Crystal & Symmetry & Functional & Result \\
\hline
YCu4Si2 & Cmmm & phonons alone in r2SCAN, at 300 K & mean free path of electrons at 300 K in r2SCAN, with any correction for spin-orbit coupling 13.9 nm; phonon-limited resistivity at 300 K in r2SCAN, with any correction for spin-orbit coupling 8.73 μΩ cm \\
LaNi2In2 & C2/m & phonons alone in r2SCAN, at 300 K & mean free path of electrons at 300 K in r2SCAN, with any correction for spin-orbit coupling 6.5 nm; phonon-limited resistivity at 300 K 25.69 μΩ cm \\